First-principles data

Within r2SCAN, rhombohedral Ag₄Mg₂LaCa (R3̄m) is found to have a shear modulus G of 7.4 GPa, an elastic modulus of 21.2 GPa, a Poisson's ratio of 0.44, a theoretical density of 6.02 g/cm^3, a bulk modulus of 54.4 GPa and a universal elastic anisotropy index of 3.1. Within HSE12s, tetragonal CuPd₅P (P4/mmm) is found to have a calculated VBM–CBM gap of 0.00 eV.